Formula & Space group & Functional & Result \\
\hline
CClN & I4mm, No. 107 & DFT-LDA & unit-cell volume 125.8 Å³; number of formula units Z 2 \\
MoFePt$_2$ & I4/mmm, No. 139 & r²SCAN & unit-cell volume (8 atoms) 116.2 Å³ \\
MoReS$_2$Te$_2$ & Imm2, No. 44 & r²SCAN & unit-cell volume 532.3 Å³; number of formula units Z 4 \\
Ir$_2$Ru & Immm, No. 71 & GGA-PBEsol & unit-cell volume 82.92 Å³; number of formula units Z 2 \\